Computed values

Crystal & Symmetry & Functional & Remark & Result \\
\hline
RbOsF6 & R-3m & optB86b-vdW & other calculations of this phase find no net moment & magnetic moment per formula unit 3.00 μB \\
RhNi2Sn & P4/mmm & GGA-PBEsol & - & magnetic moment 0.44 μB per formula unit \\
Fe1 Hf3 Rh2 & P4/mmm, tetragonal & LDA & doubtful & net magnetic moment 0.64 μB/formula unit \\
La1 S4 Sb1 & I4$_1$/a, tetragonal & HSE & - & total magnetic moment 0.00 μB/formula unit \\